Simulation summary

Within r2SCAN+U, IrNiBaO6 [P312] is found to have a magnitude of the Ir spin magnetic moment with spin-orbit coupling of 0.95 μ_B and a magnitude of the O spin magnetic moment with spin-orbit coupling of 0.18 μ_B.
Nb3Te4 [C2/m] was studied in r²SCAN, where its DOS at the Fermi level (SOC included) equals 0.16 per eV per atom.
Within rev-vdW-DF2, HgGeSe [P3m1] is found to have a volume of 25.7 A^3/atom.
Within r2SCAN with HSE06 band edges, the O_i defect in Sn3Ba2O8 [C2/m] (defect formation energy minimized over growth conditions) is found to have an E_f(q = +2, EF = E_VBM) of 1.30 eV, an E_f(q = +1, EF = E_VBM) of 0.81 eV, an E_f(q = 0, EF = E_VBM) of 1.91 eV, an E_f(q = -1, EF = E_VBM) of 5.58 eV and an E_f(q = -2, EF = E_VBM) of 8.48 eV.
Within r²SCAN, InAl3Sb2As2 [Cm] (-0.8% biaxial strain in the (010) plane) is found to have a maximum first-shell bond length around antimony of 2.736 angstrom and a (010) out-of-plane strain of 0.513 %.
Within r²SCAN, ZnCa2O3 [Cmc21] (remark: signs depend on the cell's orientation) is found to have an ionic contribution to the Pockels coefficient r33 of -1.32 pm/V, an ionic contribution to the Pockels coefficient r13 of -0.46 pm/V, an ionic contribution to the Pockels coefficient r51 of -0.12 pm/V, an ionic contribution to the Pockels coefficient r23 of -0.16 pm/V and an ionic contribution to the Pockels coefficient r42 of 0.01 pm/V.
Hf2S [P63/mmc] was studied in r2SCAN+rVV10, where its heat of formation equals -1.08 eV per atom.
Within r²SCAN, Ti4CdCu3O12 [Im-3] (at a temperature of 300 K) is found to have a median velocity of the phonons responsible for heat conduction of 2.8 km/s.
MoPt2Au [P4/mmm] was studied in r²SCAN (remark: metallic, and in good metals electrons carry most of the heat), where its bulk-to-shear modulus ratio equals 3.19, its longitudinal sound velocity equals 4.23 km/s, its shear sound velocity equals 1.99 km/s, its mean sound speed equals 2.24 km/s, its θD equals 266 K and its κL,min equals 0.73 W/mK.
Within r2SCAN+rVV10, Pd2AgTe4 [Fd-3m] is found to have a DOS at the Fermi level (SOC included) of 0.54 per eV per atom.
Within r2SCAN, against HSE06's band edges, the Pt_Ga defect in Ga7BN8 [Cm] is found to have a donor ionization energy ΔED from the conduction band edge of 2.22 eV, an acceptor level above the VBM of 2.05 eV and a deepest defect energy level (above the VBM or below the CBM, whichever is closer) of 1.35 eV.
The (100) face of AlGa2NP2 [I-4m2] (slab thickness = 5.5 Å) was studied in SOGGA (remark: doubtful: it includes the strain energy of another functional's geometry), where its surface formation energy equals 1.04 J/m^2.
Within r²SCAN, HfGaSe [P4/nmm] is found to have a density of states at the Fermi energy of 0.41 per eV per atom.
Within r²SCAN, the V_Nb^{0} defect in Nb10C7 [C2/m] (under Nb-rich conditions, 8j site with fractional coordinates 0.25, 0.1, 0.24) is found to have a formation energy before geometry optimization of 4.25 eV and a change in net magnetic moment of 0.0 μ_B.
Zn3Ag4Sr2 [Fmmm] was studied in r²SCAN, where its L* (CIELAB colour) equals 88, its color coordinate a* equals 2, its CIELAB b* equals 5 and its CIE 1976 a,b chroma equals 5.
Mo4Zr3 [I4/mmm] was studied in r²SCAN, where its interband imaginary permittivity ε″ at 3 eV equals 20 and its interband imaginary permittivity ε″ at 5 eV equals 14.
1L-α-In2Se3 (octahedral In down) in contact with VTe2 was studied in r2SCAN+rVV10 with HSE06 band edges (remark: this method failed a lab check: a barrier's change between two contacts, against spectra), where its electron barrier height equals -0.135 eV and its hole barrier height equals 1.67 eV.
Ir3NiSi2 [P-4m2] was studied in r²SCAN, where its volume equals 14.2 A^3/atom.
SnPd4B [Cmc21] was studied in r²SCAN, where its calculated energy gap equals 0.00 eV.
The Ta_i defect in zinc blende CdS was studied in r2SCAN with HSE06 band edges (remark: further charges may be stable), where its unpaired-spin count for q = +5 equals 0.00, its unpaired-spin count for q = +4 equals 1, its unpaired-spin count for q = +2 equals 1 and its unpaired-spin count for q = +1 equals 2.
Y3ONS2 [C2/m] was studied in r²SCAN, where its volume equals 19.4 A^3/atom.
NbTaCa2N4 [P2/m] was studied in r²SCAN, where its interband imaginary permittivity ε″ at 0.5 eV equals 5.6, its interband imaginary permittivity ε″ at 0.75 eV equals 3.7, its interband imaginary permittivity ε″ at 1 eV equals 2.7, its interband imaginary permittivity ε″ at 1.25 eV equals 1.7, its interband imaginary permittivity ε″ at 1.5 eV equals 1.7 and its interband imaginary permittivity ε″ at 2 eV equals 1.4.
Within HSE06 with spin–orbit coupling, mobile electrons in Ba3Te2S [P-3m1] is found to have a maximum S²σ/τ at 300 K of 10 ×10¹⁰ W/(m K² s), a maximum S²σ/τ at 600 K of 29 ×10¹⁰ W/(m K² s) and a maximum S²σ/τ at 900 K of 49 ×10¹⁰ W/(m K² s).
Within r²SCAN, AlAu2Ca [P63/mmc] is found to have a calculated energy gap of 0.00 eV.
SnZnTi6 [P-6m2] was studied in r²SCAN, where its interband imaginary permittivity ε″ at 0.5 eV equals 83, its interband imaginary permittivity ε″ at 0.75 eV equals 61, its interband imaginary permittivity ε″ at 1 eV equals 48, its interband imaginary permittivity ε″ at 1.25 eV equals 36, its interband imaginary permittivity ε″ at 1.5 eV equals 25 and its interband imaginary permittivity ε″ at 2 eV equals 24.
Within r2SCAN+rVV10, Te3SeO8 [P-1] is found to have a single-particle level of the hole polaron measured from the VBM of 1.45 eV and a self-trapping energy EST of a hole of 0.547 eV.
Within r²SCAN, TmLaO3 [Pnma] is found to have a per-atom electron population of the occupied O(2p) states of 4.9 and a centroid of the occupied O 2p PDOS (E_VBM = 0) of -1.32 eV.
Within PBEsol, PbCu2BeTe4 [I-4] is found to have a softest optical mode frequency at q = 0 (negative if unstable) of 47.91 cm⁻¹.
Within rSCAN, Al2Ag2TeSe3 [C2] (remark: doubtful: it includes the strain energy of another functional's geometry) is found to have a heat of formation of -0.66 eV per atom.
Within r2SCAN with HSE06 band edges, the V_Be defect in ZnBeSi2P4 [I-4] (remark: further charges may be stable) is found to have a spectral width of the emission at T = 300 K (e⁻ capture, initial q = +2) of 0.26 eV.
The (100) surface of EuCl2 [Pnma] (ending in Cl over Cl) was studied in r2SCAN+rVV10, where its energy of occupied surface states above the valence band maximum equals 0.38 eV and its isotropic surface stress f (tensile positive) equals 0.4 N/m.
Within HSE06, the F_O defect in Cr2GaRbO8 [C2/m] (Wyck. 4i, x/a = 0.32, y/b = 0, z/c = 0.88) is found to have a (+/0) charge transition level above the VBM of 1.88 eV and a (+/0) charge transition level below the CBM of 1.88 eV.